compound	space group	theory	result
Ag5PtCl12	P-1	r²SCAN+rVV10	energy above the convex hull 12 meV per atom; energy of cohesion 2.73 eV atom⁻¹; volumetric mass density 4.70 g/cm^3; energy of formation including the spin-orbit interaction -0.638 eV atom⁻¹
F$_{6}$KLiW	C2/c, #15	r²SCAN+U	valence band effective density of states N$_{v}$ at room temperature 9.8e+20 cm^-3; separation of the two highest valence bands in the VBM spin channel 0.00 eV